DFT results

At the r2SCAN+D3 level, CsAgBi2S4 (Cmc21, no. 36) shows a magnetic moment of 0.00 μB/formula unit.